DFT results

compound & space group & case & method & result \\
\hline
Fe3GaGe2 & P6/mmm & (10-11) surface, ending in Ge over FeGa and, on the other side, ending in 2 Fe over Ge & r²SCAN & surface energy γ̄ (mean of top and bottom surfaces) 1.80 J m⁻²; mean direction-averaged surface stress (tensile positive) 1.0 N/m \\
CsTlGeBr4 & I4mm & - & r²SCAN+rVV10 & hole effective mass in the ab plane 0.10 mₑ \\
Mg3CrTa3N8 & R-3m & - & HSE & computed minimum direct energy gap 1.49 eV; computed band gap including spin-orbit coupling 1.45 eV \\
monoclinic Cs3As2 & #15 & - & r²SCAN+rVV10 & DOS at the Fermi level 0.47 per eV per atom \\
KMn2Cl6 & C2/m & - & r²SCAN+U+rVV10 & net spin moment 1.0 μB/atom \\
tetragonal Ga2InTlSe4 & #97 & - & HSE & hole Fermi surface complexity factor (HSE06) 2.7; hole mass mh along the lowest-mass direction with the HSE06 hybrid functional 0.38 mₑ; HSE06-calculated hole mass mh along the highest-mass direction 5.30 mₑ; smallest HSE06 direct gap between the top two valence bands near the band edge 1.04 eV; assured valence-band Fermi surface complexity factor Nv*K* from HSE06 2.7; assured DOS mass md* for holes from HSE06 1.05 mₑ \\
GaInAu3Sb & - & film with its surfaces parallel to the (100) planes, film thickness ~8 Å, plane indexed on the ordered lattice & r²SCAN & work function Φ 4.4 eV \\
tetragonal Mg3As2 & #137 & - & r²SCAN & hole effective mass in the ab plane 0.91 mₑ; effective hole mass along the crystallographic c axis 1.2 mₑ \\